Mg2ZnS3 (Cc), temperature: 300 by Boltzmann equation in PET-MAD, on a structure that the potential relaxed and DFT didn't → relative weight of the four-phonon channel in the scattering of phonons that carry heat, from MLIP-based Boltzmann transport at room temperature 7.0 %, MFP below which phonons contribute 50% of κ_lat at room temperature (ML potential, BTE) 103.8 nm, phonon thermal conductivity along a at room temperature from the BTE with MLIP force constants 15.47 W m⁻¹ K⁻¹, lattice thermal conductivity along the b axis at room temperature from the Boltzmann transport equation with a machine-learning potential 12.28 W m⁻¹ K⁻¹, MLIP-based BTE lattice thermal conductivity along c at room temperature 15.75 W m⁻¹ K⁻¹
Si(110) covered by α-FeSi2, with interfacial Bi by DFT (r2SCAN) → interfacial energy σ 1.63 J/m2